DFT results

- orthorhombic La₄P₂Sb [Cmcm], 121Sb Mössbauer spectrum: r²SCAN+rVV10 chemical isomer shift of antimony with respect to InSb 1.17 mm/s, e²qQ for Sb 4.00 mm/s, principal component of the electric field gradient at the antimony site -9.13 ×10²¹ V/m², ηQ(Sb) 0.84
- Ti2BiSb [Pbcm], 121Sb Mössbauer spectrum: DFT (r2SCAN) chemical isomer shift of antimony with respect to InSb 1.43 mm/s, e²qQ for Sb 0.85 mm/s, principal component of the electric field gradient at the antimony site 1.95 ×10²¹ V/m², ηQ(Sb) 0.98
- cubic Bi₂NaO₁₁Sb₃ [Pn-3], 121Sb Mössbauer spectrum: DFT (r2SCAN) chemical isomer shift of antimony with respect to InSb 8.19 mm/s, e²qQ for Sb -1.66 mm/s, principal component of the electric field gradient at the antimony site 3.78 ×10²¹ V/m², ηQ(Sb) 0.70